DFT results

zinc-blende GaSb in F-43m by GGA-PBEsol -> volume of the unit cell (Z = 4) 228.3 Å³, volume per atom 28.54 Å³
scheelite-type LuAsO4 by HSE -> cell volume 270.2 Å³, number of atoms in the cell 24
CoRu in P4/mmm by GGA-PBE -> volume of the conventional unit cell (2 atoms) 24.40 Å³, volume per atom 12.20 Å³
TaF5 in P4/n by r²SCAN+D3(BJ) -> conventional cell volume (Z = 2) 158.5 Å³
Zn3Ni2F14 in R-3 by r²SCAN+rVV10 -> conventional cell volume (hexagonal axes, 57 atoms) 657.2 Å³, volume per atom 11.53 Å³
RuPb in Pm-3m by PET-OMat-S (machine-learned potential) -> conventional cell volume (Z = 1) 37.48 Å³
CuMoF5 in C2/c by r²SCAN+U -> conventional cell volume (28 atoms) 384.4 Å³
Hf4CAs4 in I4/mmm by GGA-PBEsol -> volume of the conventional unit cell (18 atoms) 454.2 Å³, volume per atom 25.23 Å³
LaMgCuSi2 in I-4m2 by r²SCAN -> cell volume V (Z = 2) 190.9 Å³, volume per atom 19.09 Å³
Sr2B5O9(OH)·H2O in P1 by r²SCAN -> unit cell volume (42 atoms) 419.6 Å³, volume per atom 9.990 Å³
C22H12S4 in P-1 by rVV10 (remark: doubtful: the cell isn't fully relaxed) -> unit cell volume 820.8 Å³, number of atoms in the cell 76
ordered Al0.6Ga0.4N in I-4m2 by r²SCAN -> unit-cell volume 216.2 Å³, number of atoms in the cell 20
C17H12Cl2FeO in P-1 by r²SCAN+rVV10 -> volume of the conventional unit cell 669.2 Å³, number of formula units Z 2
SnSSe in Cc by MACE-MPA-0 (machine-learned potential) -> volume of the conventional unit cell (12 atoms) 375.2 Å³, volume per atom 31.27 Å³
TiBe2Si2 in I4/mmm by GGA-PBE -> cell volume 126.9 Å³, number of formula units Z 2
Th3Rh3Al2Ga in Amm2 by PET-MAD-S 1.6 (machine-learned potential) -> conventional cell volume (Z = 2) 369.5 Å³
BaRh2Cu3 in P6/mmm by SevenNet-0 (machine-learned potential) -> unit-cell volume (6 atoms) 105.3 Å³
PdSb in F-43m by MACE-MPA-0 (machine-learned potential) -> unit cell volume (8 atoms) 216.0 Å³
MgHfBi in P4/nmm by r²SCAN -> cell volume 577.2 Å³, number of formula units Z 8, volume per atom 24.05 Å³
Na3Sr3AsSb2 in P-62m by HSE -> cell volume V 274.1 Å³, number of formula units Z 1
TaW3Si8 in Pmmm by HSE12s -> volume of the unit cell 162.6 Å³, number of formula units Z 1
Nb3V3C4 in Amm2 by r²SCAN -> conventional cell volume 216.8 Å³, number of formula units Z 2, volume per atom 10.84 Å³
C18H12AgS12 in P-1 by HSE06+D3(BJ) -> unit-cell volume 536.5 Å³, number of atoms in the cell 43
Y3NiHg2In3 in P-62m by r²SCAN -> volume of the unit cell (9 atoms) 205.7 Å³